{"compound": "cesium tantalum sulfide Cs4Ta2S11", "space_group": "Pca21", "method": "r2SCAN+rVV10", "mean net atomic charge of Cs from Bader analysis [e]": 0.83, "mean net atomic charge of Ta from Bader analysis [e]": 2.12, "mean net atomic charge of S from Bader analysis [e]": -0.69}
{"compound": "rubidium lithium vanadium selenide Rb2LiVSe4", "space_group": "Fddd", "method": "r2SCAN+rVV10", "mean net atomic charge of Rb from Bader analysis [e]": 0.82, "mean net atomic charge of Li from Bader analysis [e]": 0.87, "mean net atomic charge of V from Bader analysis [e]": 1.43, "mean net atomic charge of Se from Bader analysis [e]": -0.98}
{"compound": "cesium thallium chloride Cs2TlCl3", "space_group": "R-3c", "method": "r2SCAN+rVV10", "mean net atomic charge of Cs from Bader analysis [e]": 0.85, "mean net atomic charge of Tl from Bader analysis [e]": 0.73, "mean net atomic charge of Cl from Bader analysis [e]": -0.81}
{"compound": "AgSn intermetallic", "space_group": "P21/m", "method": "r2SCAN meta-GGA", "mean net atomic charge of Ag from Bader analysis [e]": -0.20, "mean net atomic charge of Sn from Bader analysis [e]": 0.20}
{"compound": "terbium copper sulfide TbCuS2", "space_group": "P21/c", "method": "r2SCAN meta-GGA", "mean net atomic charge of Tb from Bader analysis [e]": 1.94, "mean net atomic charge of Cu from Bader analysis [e]": 0.44, "mean net atomic charge of S from Bader analysis [e]": -1.19}
{"compound": "C20H39N5O7", "space_group": "P1", "method": "r2SCAN+rVV10", "mean net atomic charge of C from Bader analysis [e]": 0.54, "mean net atomic charge of H from Bader analysis [e]": 0.10, "mean net atomic charge of O from Bader analysis [e]": -1.26, "mean net atomic charge of N from Bader analysis [e]": -1.23}
{"compound": "C8H15Cl3N2O4", "space_group": "P21", "method": "r2SCAN+rVV10", "mean net atomic charge of C from Bader analysis [e]": 0.58, "mean net atomic charge of H from Bader analysis [e]": 0.22, "mean net atomic charge of O from Bader analysis [e]": -1.27, "mean net atomic charge of N from Bader analysis [e]": -1.17, "mean net atomic charge of Cl from Bader analysis [e]": -0.18}
{"compound": "ruthenium molybdenum telluride RuMo2Te4", "space_group": "P1", "method": "r2SCAN+rVV10", "mean net atomic charge of Ru from Bader analysis [e]": -0.11, "mean net atomic charge of Mo from Bader analysis [e]": 0.68, "mean net atomic charge of Te from Bader analysis [e]": -0.31}
{"compound": "Ti4C2SeS", "space_group": "P-6m2", "method": "r2SCAN meta-GGA", "mean net atomic charge of Ti from Bader analysis [e]": 1.63, "mean net atomic charge of C from Bader analysis [e]": -2.04, "mean net atomic charge of Se from Bader analysis [e]": -1.16, "mean net atomic charge of S from Bader analysis [e]": -1.29}
{"compound": "Ta3Sb(PO4)6", "space_group": "R3", "method": "r2SCAN meta-GGA", "mean net atomic charge of Ta from Bader analysis [e]": 3.17, "mean net atomic charge of Sb from Bader analysis [e]": 2.27, "mean net atomic charge of P from Bader analysis [e]": 3.91, "mean net atomic charge of O from Bader analysis [e]": -1.47}
{"compound": "Ba4BiAsBr2", "space_group": "P2/m", "method": "r2SCAN+rVV10", "mean net atomic charge of Ba from Bader analysis [e]": 1.35, "mean net atomic charge of Bi from Bader analysis [e]": -1.78, "mean net atomic charge of As from Bader analysis [e]": -1.89, "mean net atomic charge of Br from Bader analysis [e]": -0.87}
{"compound": "europium cobalt arsenide EuCo2As2", "space_group": "I4/mmm", "method": "r2SCAN meta-GGA", "mean net atomic charge of Eu from Bader analysis [e]": 1.38, "mean net atomic charge of Co from Bader analysis [e]": 0.03, "mean net atomic charge of As from Bader analysis [e]": -0.72}
{"compound": "MgAl2 intermetallic", "space_group": "Fd-3m", "method": "r2SCAN meta-GGA", "mean net atomic charge of Mg from Bader analysis [e]": 1.53, "mean net atomic charge of Al from Bader analysis [e]": -0.77}
{"compound": "Cs2W3O9(TeO3)", "space_group": "P63", "method": "r2SCAN meta-GGA", "mean net atomic charge of Cs from Bader analysis [e]": 0.92, "mean net atomic charge of W from Bader analysis [e]": 3.13, "mean net atomic charge of Te from Bader analysis [e]": 2.40, "mean net atomic charge of O from Bader analysis [e]": -1.14}
{"compound": "La4Ir2Sn intermetallic", "space_group": "Cmcm", "method": "r2SCAN meta-GGA", "mean net atomic charge of La from Bader analysis [e]": 1.35, "mean net atomic charge of Ir from Bader analysis [e]": -1.83, "mean net atomic charge of Sn from Bader analysis [e]": -1.71}
{"compound": "yttrium selenide Y3Se4", "space_group": "I4/mmm", "method": "r2SCAN+rVV10", "mean net atomic charge of Y from Bader analysis [e]": 1.86, "mean net atomic charge of Se from Bader analysis [e]": -1.40}